DFT results

Q: What does DFT-r2SCAN give for ScGaO<sub>3</sub> (space group C2/c, no. 15)?
A: The coefficient of thermal expansion (CTE) in the a direction at 300 K is 4.5 ppm/K, the coefficient of linear thermal expansion (CLTE) parallel to b at 300 K is 5.3 ppm/K and the lattice thermal expansion coefficient (1/c)(dc/dT) at 300 K is 3.4 ppm/K.

Q: What does DFT-r2SCAN give for ThCr2Si2-type PrCo2Si2 (space group I4/mmm, no. 139)?
A: The lightness (L*) is 70, the color coordinate a* is 0.00, the CIE b* is 3 and the CIELAB chroma is 3.

Task: estimate the r2SCAN+rVV10 result for C<sub>22</sub>H<sub>26</sub>N<sub>4</sub>O<sub>4</sub> (space group P-1, no. 2).
Answer: effective mass m<sub>n</sub>* for electrons 14° away from [10−1] 6.7 m0, m<sub>e</sub>* at 13° from the (010) plane normal 11 m0 and effective mass m<sub>n</sub>* for electrons 13° away from [101] 12 m0

Task: estimate the DFT-r2SCAN result for SrSn(AsO<sub>4</sub>)<sub>2</sub> (space group C2/m, no. 12).
Answer: average volume of strontium atoms by Bader partitioning 18.1 Å3, average volume of tin atoms by Bader partitioning 9.6 Å3, average volume of arsenic atoms by Bader partitioning 7.8 Å3 and average volume of oxygen atoms by Bader partitioning 15.8 Å3

Q: What does DFT-r2SCAN give for Sr<sub>8</sub>Mg<sub>2</sub>Ag (space group C2/m, no. 12) (remark: metallic, and in good metals electrons carry most of the heat)?
A: The bulk-to-shear modulus ratio is 2.22, the speed of sound (longitudinal) is 2.93 km s⁻¹, the speed of sound (transverse waves) is 1.56 km s⁻¹, the average sound velocity is 1.74 km s⁻¹, the Debye characteristic temperature is 147 K and the minimal lattice thermal conductivity (k<sub>min</sub>) is 0.27 W m-1 K-1.

Task: estimate the r2SCAN+rVV10 result for MgSiS<sub>3</sub> (space group P2<sub>1</sub>/m, no. 11).
Answer: slope of E<sub>g</sub> versus pressure 29.3 meV/GPa, theoretical band gap volume deformation potential -0.64 eV, theoretical direct-gap volume deformation potential a<sub>V</sub> 0.19 eV and bulk modulus (K) 21.7 GPa

Q: What does DFT-r2SCAN give for Zr_Ni substitutional defect at the interface between NiSi(010) and Si(001) (1.69×10¹⁴/cm²) (remark: another sort of site lies lower; a nearly equal site gives another shift; a lone dopant may differ; an idealized interface; this method failed its lab check)?
A: The ΔE (main interface site → interstitial site in Si interior) is 3.02 eV, the energy at the Ni site in the second atomic layer of NiSi relative to the main interface site is 0.02 eV, the energy to move the dopant from the main interface site to the Ni site in the third atomic layer of NiSi is 0.00 eV, the energy to move the dopant from the main interface site to the Si site in the third atomic layer of NiSi is -0.39 eV, the site energy when replacing nickel in the interior of NiSi, with the main interface site taken as zero is 1.72 eV and the site energy when replacing silicon in the interior of NiSi, with the main interface site taken as zero is 0.64 eV.

Q: What does DFT-r2SCAN give for AgCuAsO4 (space group I-4)?
A: The magnetic moment is 0.00 μB/atom.